Compound	Space group	Theory	E_above_hull [meV/atom]	Cohesive energy [eV per atom]	Density [g/cm³]	E_form (SOC) [eV per atom]
Ag2Sn3Te4	C2/m	r2SCAN+rVV10	41	3.15	6.91	-0.165